Simulation summary

crystal  space group  functional  result
tetragonal O36 Te1 W11  P4mm  HSE06  cell volume V 659.0 Å³; number of atoms in the cell 48
Y2ZnGa3Al4  P-4m2  PBEsol  unit cell volume (10 atoms) 185.8 Å³